* La2 Pt1 (#62): mBEEF cell volume V (12 atoms) 336.8 Å³
* Re3 S4 Sn1 Te4 (#160): MACE-MPA-0 (machine-learned potential) cell volume V (hexagonal axes, 36 atoms) 906.4 Å³, volume per atom 25.18 Å³
* Ca1 H1 Mn1 N1 (#166): r²SCAN+rVV10 cell volume V (hexagonal axes) 299.3 Å³, number of atoms in the cell 24, volume per atom 12.47 Å³
* Cr1 Fe1 S3 (#62): DFT-r2SCAN cell volume V 369.6 Å³, number of formula units Z 4